First-principles data

According to r²SCAN, La₆Al₂GeS₁₄ in P3 (at 600 K) has a median mean free path (MFP) of heat-conducting phonons of 25 nm, a median velocity of the phonons responsible for heat conduction of 2.5 km/s and a median phonon lifetime (heat-carrying modes) of 7.6 ps. At the r²SCAN level, BiRh₃O₆ in Cmmm (at 600 K) shows a median mean free path (MFP) of heat-conducting phonons of 53 nm, a median velocity of the phonons responsible for heat conduction of 2.8 km/s and a median phonon lifetime (heat-carrying modes) of 17 ps. According to r²SCAN, RhVO₄ (rhodium orthovanadate) in Cmcm (at 600 K) has a median mean free path (MFP) of heat-conducting phonons of 51 nm, a median velocity of the phonons responsible for heat conduction of 3.4 km/s and a median phonon lifetime (heat-carrying modes) of 15 ps. At the r2SCAN+U level, Ba7Cr(BO3)6 in P-1 (at 300 K) shows a median mean free path (MFP) of heat-conducting phonons of 19 nm, a median velocity of the phonons responsible for heat conduction of 2.0 km/s and a median phonon lifetime (heat-carrying modes) of 7.5 ps. According to r²SCAN, RuSiP₃O₁₁ in R3̄c (at 300 K) has a median mean free path (MFP) of heat-conducting phonons of 45 nm, a median velocity of the phonons responsible for heat conduction of 3.4 km/s and a median phonon lifetime (heat-carrying modes) of 15 ps. At the r2SCAN+U level, K₄Fe₂O₅ in P2₁/c (at 300 K) shows a median mean free path (MFP) of heat-conducting phonons of 15 nm, a median velocity of the phonons responsible for heat conduction of 2.5 km/s and a median phonon lifetime (heat-carrying modes) of 5.4 ps. According to r2SCAN+U, SrNiPuO6 in C2/c (at 300 K) has a median mean free path (MFP) of heat-conducting phonons of 26 nm, a median velocity of the phonons responsible for heat conduction of 2.4 km/s and a median phonon lifetime (heat-carrying modes) of 11 ps. At the r²SCAN level, Li₂AlO(BO₃) in P2₁/c (at 600 K) shows a median mean free path (MFP) of heat-conducting phonons of 19 nm, a median velocity of the phonons responsible for heat conduction of 3.9 km/s and a median phonon lifetime (heat-carrying modes) of 4.2 ps. At the r2SCAN+rVV10 level, AlGeSe3 in P-31m (at 600 K) shows a median mean free path (MFP) of heat-conducting phonons of 37 nm, a median velocity of the phonons responsible for heat conduction of 2.8 km/s and a median phonon lifetime (heat-carrying modes) of 9.4 ps. According to r²SCAN, GeIrS in P2₁/c (at 300 K) has a median mean free path (MFP) of heat-conducting phonons of 120 nm, a median velocity of the phonons responsible for heat conduction of 2.8 km/s and a median phonon lifetime (heat-carrying modes) of 40 ps. According to r2SCAN+rVV10, Nb3SBr7 in P3m1 (at 300 K) has a median mean free path (MFP) of heat-conducting phonons of 56 nm, a median velocity of the phonons responsible for heat conduction of 2.2 km/s and a median phonon lifetime (heat-carrying modes) of 21 ps. According to r²SCAN, CdGaAsS in R3m (at 300 K) has a median mean free path (MFP) of heat-conducting phonons of 110 nm, a median velocity of the phonons responsible for heat conduction of 2.2 km/s and a median phonon lifetime (heat-carrying modes) of 56 ps. At the r2SCAN+rVV10 level, stibnite Sb2S3 in Pnma (at 300 K) shows a median mean free path (MFP) of heat-conducting phonons of 13 nm, a median velocity of the phonons responsible for heat conduction of 1.9 km/s and a median phonon lifetime (heat-carrying modes) of 7.0 ps. At the r2SCAN+U level, MnSO₄ (manganous sulfate) in Pmn2₁ (at 600 K) shows a median mean free path (MFP) of heat-conducting phonons of 6.2 nm, a median velocity of the phonons responsible for heat conduction of 2.8 km/s and a median phonon lifetime (heat-carrying modes) of 2.1 ps. According to r²SCAN, Na3FeS3 in P21/c (at 300 K) has a median mean free path (MFP) of heat-conducting phonons of 10 nm, a median velocity of the phonons responsible for heat conduction of 2.2 km/s and a median phonon lifetime (heat-carrying modes) of 4.2 ps. At the r2SCAN+U level, double perovskite Ca₂FeSbO₆ (at 600 K) shows a median mean free path (MFP) of heat-conducting phonons of 17 nm, a median velocity of the phonons responsible for heat conduction of 3.8 km/s and a median phonon lifetime (heat-carrying modes) of 3.5 ps.